K2TeO3 in No. 147, gap: HSE06, wavelength: 589, thickness: 500
functional: r2SCAN with independent particles and HSE06's gap, at 589 nm
real part of the refractive index at 589 nm (provided the direct gap exceeds the photon energy): 1.73
birefringence Δn at 589 nm for a photon energy below the direct gap: 0.108